Computed values

PBE gives ScBiAl2O6 (space group R3) a volume of the conventional unit cell (hexagonal axes, 30 atoms) of 323.3 Å³.

PBEsol predicts that chalcopyrite CuGaS2 has a unit cell volume of 292.5 Å³ and a number of atoms in the cell of 16.

HSE06+D3 predicts that CdGa4Sb4S (space group Cm) has a unit cell volume of 539.4 Å³, a number of atoms in the cell of 20 and a volume per atom of 26.97 Å³.

optB86b-vdW predicts that Tl2TeBr6 (space group P4/mnc) has a cell volume of 588.4 Å³ and a number of atoms in the cell of 18.

r2SCAN+rVV10 predicts that RhGeTe4 (space group P2/m) has a cell volume V (6 atoms) of 151.4 Å³ and a volume per atom of 25.24 Å³.

r2SCAN gives Cu5AuAg2In6Sn2 (space group Fmm2) a volume of the conventional unit cell (64 atoms) of 1223 Å³.

PBE gives Rb2O (space group R-3m) a unit-cell volume (hexagonal axes) of 311.3 Å³ and a number of formula units Z of 3.

BEEF-vdW gives Mg2GaSbN4 (space group Pm) a cell volume V of 107.2 Å³ and a number of atoms in the cell of 8.

r2SCAN+D4 predicts that ordered In0.6Al0.4Sb (space group I-4m2) has a volume of the unit cell (20 atoms) of 648.8 Å³.

PBEsol gives FrCdI3 (space group C2/m) a unit cell volume of 931.6 Å³, a number of formula units Z of 4 and a volume per atom of 46.58 Å³.

MACE-MPA-0 (machine-learned potential) predicts that cubic double perovskite Ba2LuBiO6 has a unit cell volume (40 atoms) of 638.3 Å³.

r2SCAN predicts that Cu4Ag3 (space group I4/mmm) has a volume of the conventional unit cell of 195.4 Å³ and a number of formula units Z of 2.